Computed values

Ba2LaAlSe5 (Cmc21); r²SCAN+rVV10; distance between the nearest aluminum and selenium atoms: 2.33 Å; distance between the nearest lanthanum and selenium atoms: 2.88 Å; distance between the nearest barium and selenium atoms: 3.23 Å
Y3Si6N11 (P4bm); DFT (r2SCAN); distance between the nearest silicon and nitrogen atoms: 1.67 Å; distance between the nearest yttrium and nitrogen atoms: 2.34 Å
Na<sub>4</sub>MnO<sub>4</sub> (P-1); r²SCAN+U; distance between the nearest manganese and oxygen atoms: 1.77 Å; distance between the nearest sodium and oxygen atoms: 2.28 Å
K<sub>2</sub>CrU<sub>2</sub>Se<sub>6</sub> (C2/m); r²SCAN+rVV10; distance between the nearest chromium and selenium atoms: 2.64 Å; distance between the nearest uranium and selenium atoms: 2.86 Å; distance between the nearest potassium and selenium atoms: 3.26 Å